Computed values

When tetragonal Ti3WGa2 in P4/mmm is calculated with DFT (r2SCAN), the electrons per atom (filled shells, Ti 3d) is 2.9, the band centre from the Fermi level (filled shells, Ti 3d) is -1.68 eV, the electrons per atom (filled shells, W 5d) is 5.1, the band centre from the Fermi level (filled shells, W 5d) is -1.88 eV, the electrons per atom (filled shells, Ga 4s) is 1.2 and the band centre from the Fermi level (filled shells, Ga 4s) is -6.97 eV.
When C9H20Cl2N2O5Pt in P-1 is calculated with r²SCAN+rVV10, the electrons per atom (filled shells, N 2p) is 3.6, the band centre from the valence band top (filled shells, N 2p) is -5.77 eV, the electrons per atom (filled shells, H 1s) is 0.6, the band centre from the valence band top (filled shells, H 1s) is -5.18 eV, the electrons per atom (filled shells, Pt 5d) is 7.9 and the band centre from the valence band top (filled shells, Pt 5d) is -3.21 eV.
When monoclinic gadolinium pyrosilicate (Gd2Si2O7) in P21/c is calculated with DFT (r2SCAN), the electrons per atom (filled shells, Gd 5d) is 1.1, the band centre from the valence band top (filled shells, Gd 5d) is -2.69 eV, the electrons per atom (filled shells, Gd 4f) is 7.1, the band centre from the valence band top (filled shells, Gd 4f) is -1.99 eV, the electrons per atom (filled shells, Si 3p) is 0.9 and the band centre from the valence band top (filled shells, Si 3p) is -3.86 eV.
When triclinic C14H20CoN18S2 in P-1 is calculated with r²SCAN+rVV10, the electrons per atom (filled shells, Co 3d) is 7.2, the band centre from the valence band top (filled shells, Co 3d) is -2.01 eV, the electrons per atom (filled shells, C 2p) is 2.6, the band centre from the valence band top (filled shells, C 2p) is -5.97 eV, the electrons per atom (filled shells, N 2p) is 2.9 and the band centre from the valence band top (filled shells, N 2p) is -5.13 eV.